Calculated properties

We ran PBEsol on K2NaSbO4 (I-4) and found that its stiffness matrix element C33 is 25.18 GPa, its stiffness matrix element C44 is 13.03 GPa, its Poisson's ratio νH in the Hill approximation is 0.375, its aggregate compressional wave velocity VP is 3.521 km s⁻¹, its transverse sound velocity vt of the polycrystalline aggregate is 1.573 km s⁻¹ and its Debye temperature ΘD from the average sound velocity is 200.4 K.
When Mg2Si (Fm-3m) is calculated with rev-vdW-DF2, the stiffness matrix element C33 is 116 GPa, the stiffness matrix element C44 is 45.4 GPa and the stiffness matrix element C66 is 45.4 GPa. When Mg2Si (Fm-3m) is measured, the C44 is 46.4 GPa (300 K).